{"compound": "intermetallic ZnGa4Al7", "space_group": "P-3m1", "method": "r2SCAN", "ratio of absorption cross-section to particle volume for a small sphere suspended in water at wavelengths of 400 to 700 nm [μm²/μm³]": 2.2, "ratio of absorption cross-section to particle volume for a small sphere suspended in water at wavelengths of 700 to 1350 nm [μm²/μm³]": 0.68}
{"compound": "helvine (Be3Mn4Si3O12S)", "method": "B3LYP", "formation energy [eV atom⁻¹]": -2.72}